First-principles data

Formula  Symmetry  Method  Mean K extraction potential from full to zero K content [V]
MnZnK2F6  P4/mmm, No. 123  r²SCAN+U  4.91